Computed values

DFT-r2SCAN predicts that monoclinic Ni2Pt5Co2Ru (space group P2/m) (remark: doubtful) has a cell volume V (10 atoms) of 135.4 Å³ and a volume per atom of 13.54 Å³.